| Formula | Symmetry | System | Method | Remark | net magnetic moment μ [μB per atom] |
|---|---|---|---|---|---|
| CuSb | P63/mmc | - | DFT-r2SCAN | - | 0.00 |
| Fe3RuCu2Al6 | I4mm | - | DFT-PBEsol | - | 0.02 |
| NiO₂Sb | C222₁ | AFM stacking of FM (001) layers | DFT-PBEsol | - | 0.00 |
| Al₃FeN₄ | P6₃mc | - | DFT-PBEsol | - | 0.00 |
| C₂GdRu | Cmcm | - | DFT-r2SCAN | - | 1.71 |
| KNbNd₂O₆ | P2₁/c | - | DFT-r2SCAN | 4f moments left out | 0.00 |
| F₁₂FeTa₂ | P-1 | - | r2SCAN+U+rVV10 | - | 0.27 |
| K2Cu2NpTe4 | C2/m | - | r2SCAN+rVV10 | - | 0.00 |
| FeKO₆Se₂ | R-3 | - | r2SCAN+U | - | 0.00 |
| AlGa₃Ni₁₂ | P4/mmm | - | DFT-r2SCAN | - | 0.24 |
| Mg₃NZr₃ | Fd-3m | - | DFT-r2SCAN | - | 0.14 |
| HfMnO₆Sr₂ | C2/m | - | r2SCAN+U | - | 0.00 |
| HfTi5In7 | Imm2 | - | DFT-r2SCAN | - | 0.32 |
| Ac2AgNiO6 | P21/c | - | r2SCAN+U | - | 0.00 |
| Mg3V4(PO4)6 | P-1 | - | r2SCAN+U | - | 0.00 |
| N₄TaTbTi | Pbca | - | r2SCAN+rVV10 | 4f moments left out | 0.00 |